ZnAg2SiTe4 in I-4 (temperature: 900, bands: hse06, carriers: holes, doping: 19) was studied in AMSET without the carriers' screening of phonons (r2SCAN's bands fitted to HSE06's, with spin-orbit coupling), where its Seebeck coefficient with 10¹⁹ holes per cm³ at 900 K by AMSET equals 417 μV/K.